Calculated properties

* Sr2In3Bi3 (Pmmm): r²SCAN+rVV10 shortest In–In distance 3.32 angstrom, minimum indium–bismuth bond distance d_min 3.41 angstrom, minimum strontium–bismuth bond distance d_min 3.44 angstrom, shortest Bi–Bi distance 3.49 angstrom
* Rb3LaAc2O6 (C2/m): r²SCAN conduction-band effective mass 0.54 mₑ
* tetragonal Ta5Nb4W (P4/mmm): r²SCAN L* value 74, a* 3, color parameter b* -2, chroma in the CIE L*a*b* colour space 4
* monoclinic vanadium disulfide (C2/m): r²SCAN+rVV10 3d-projected local density of states at the Fermi level per eV per vanadium atom 0.33, 3p-projected local density of states at the Fermi level per eV per sulfur atom 0.050
* Mg2Rh3Pt (R-3m), at 2.5 GPa: TPSS density of states N(E) averaged over approximately EF ± 0.2 eV 0.622 states/eV per atom
* trigonal InMnVF6 (P312): mBEEF volume 17 Å³/atom
* tetragonal Pd9AgBi2 (P4/mmm): r²SCAN interband ε2 at 3 eV 12, interband ε2 at 5 eV 5.9
* rhombohedral Y3MoO6 (R-3): HSE06 calculated E_gap 3.2 eV
* monoclinic Pd2VTe6 (C2/m): r²SCAN+rVV10 mean atoms-in-molecules (AIM) charge on Pd -0.16 e, mean atoms-in-molecules (AIM) charge on V 1.14 e, mean atoms-in-molecules (AIM) charge on Te -0.14 e
* Cd4SeTe3 (P3m1): Stillinger-Weber (force field) elastic stiffness coefficient c44 20.10 GPa, ν (Hill average) 0.290, longitudinal wave velocity of the polycrystalline aggregate 3.567 km s⁻¹, polycrystalline transverse sound velocity 1.938 km s⁻¹, θD^el 202.1 K
* tetragonal La5YAu4In2 (I4mm): HSEsol volume 27 Å³/atom
* monoclinic Y6In3PN2 (C2/m), on the lattice of Sc6In3PN2: PBEsol lowest ω_opt(Γ) (< 0 if imaginary) 70.14 cm^-1